Simulation summary

FrBiN2 [Fd-3m]
functional: PET-MAD-S 1.6 (machine-learned potential)
unit cell volume: 857.8 Å³
number of atoms in the cell: 32

CdZn3SeTe3 [Amm2]
functional: Stillinger-Weber (force field)
unit cell volume (16 atoms): 451.7 Å³

K2Na2SnO4 [C2/m]
functional: r²SCAN
unit cell volume (18 atoms): 286.0 Å³

Ho3Cu4Ge4 [Immm]
functional: r²SCAN
unit cell volume: 378.0 Å³
number of formula units Z: 2
volume per atom: 17.18 Å³